Calculated properties

| formula | symmetry | functional | result |
|---|---|---|---|
| BaLa5S8 | I-4 | r2SCAN+SOC | unit cell volume (Z = 2) 694.8 Å³; volume per atom 24.82 Å³ |
| Cd₄ZnHgS₄Se₂ | Cm, No. 8 | DFT-LDA | unit cell volume (24 atoms) 570.8 Å³; volume per atom 23.78 Å³ |